| Compound | Symmetry | System | Theory | Remark | Result | experiment |
|---|---|---|---|---|---|---|
| spinel CdFe2O4 | Fd-3m | - | optB88-vdW | - | unit-cell parameter a 8.739 angstrom | a = 8.68 Å (spinel structure) |
| tetragonal Bi2WO6 | P42/mnm | - | r²SCAN + spin-orbit coupling | - | thermopower S (undoped, T = 900 K) -77 uV/K | - |
| orthorhombic Cu3NbSe2S2 | Cmm2 | substitutional Mg impurity at the Cu site, 4c site (0.25, 0.25, 0.48), most favorable growth conditions for this defect | r²SCAN with HSE06 band edges | further charges may be stable | charge-state +1 formation energy (E_F at the VB maximum) 0.54 eV; charge-state 0 formation energy (E_F at the VB maximum) 2.15 eV; charge-state -1 formation energy (E_F at the VB maximum) 4.83 eV | - |
| monoclinic CsMnICl6 | C2 | - | r²SCAN+U+rVV10 | - | net magnetization 0.33 μB/atom | - |
| tetragonal LaThPd6 | P4/mmm | - | r2SCAN | - | net magnetization 0.00 μB/atom | - |
| monoclinic SrAg2SnSe2S2 | C2 | - | r²SCAN + spin-orbit coupling | The undoped crystal's own electrons and holes change the coefficient by 10 μV/K or more up to 10¹⁸ per cm³ at 600 K and up to 10¹⁹ at 900 K, and the second set's often at heavier doping and lower temperature too. Those values hang on the gap, and on giving electrons and holes the same relaxation time. r2SCAN usually makes a gap too narrow. HSE06 gives these bands a gap of 0.83 eV | thermopower S (undoped, T = 300 K) -100 uV/K; thermopower S (undoped, T = 600 K) -49 uV/K; thermopower S (undoped, T = 900 K) -14 uV/K | - |
| monoclinic C6H16N6O10Zn | C2/c | - | r2SCAN | - | non-SOC r2SCAN band gap 3.86 eV | - |
| monoclinic Cs2NaCoF6 | C2/m | (11-1) facet, Cs-terminated, with F beneath | r²SCAN+U | - | occupied surface-state level above the bulk VBM 0.10 eV; average surface stress (f_xx + f_yy)/2 (positive in tension) 0.0 N/m | - |
| MgTiIrGa | F-43m | - | r2SCAN | - | ε(0) 35.5 | - |
| rhombohedral Y3Co8Zn | R3m | - | r2SCAN | - | ΔH_f -0.08 eV atom⁻¹ | - |
| monoclinic SrV2(PO4)2·2H2O | C2/m | - | r²SCAN+U shifted to the HSE06 gap | - | absorption threshold for vertical transitions at α = 1 μm⁻¹ 4.88 eV; calculated offset of the absorption onset above the band gap 0.92 eV; absorption threshold for vertical transitions at α = 10 μm⁻¹ 5.40 eV; direct optical absorption coefficient α at λ = 589 nm 0.00 per μm; ideal PCE at 0.5 μm absorber thickness (direct transitions only) 0.0 % | - |
| tetragonal Mn2Ni2PdCu | I4/mmm | ordering with I4/mmm symmetry, 56% of pairs unlike | r2SCAN | - | mean density of states in a window of roughly ±0.4 eV centred on E_F 0.413 states/eV per atom; spin polarization near the Fermi level -25.91 %; max. atomic spin moment m_s 3.879 Bohr magnetons; energy relative to the I4/mmm ordering with 67% unlike pairs 5.051 meV atom⁻¹ | - |
| CuAsTe | C2/m | - | r2SCAN | - | mean imaginary part of the interband dielectric function from 800 to 2500 nm 16 | - |
| hexagonal LaF3 | P63cm | - | r2SCAN | - | pressure derivative of the band gap 43.5 meV/GPa; calculated ∂E_g/∂(ln V) -4.85 eV; calculated logarithmic volume derivative of the minimum direct bandgap -4.85 eV; bulk modulus under hydrostatic loading 112 GPa | LaF3 (phase not stated): bulk modulus 160.5 GPa (high-pressure phase) |
| La4ZnCd2HgSi4 | C2 | at 6 GPa | PBEsol | - | mean atomic volume 22.1 A^3/atom | - |
| triclinic SrHgCl6 | P-1 | - | r²SCAN+rVV10 | - | ΔH_f -1.37 eV atom⁻¹ | - |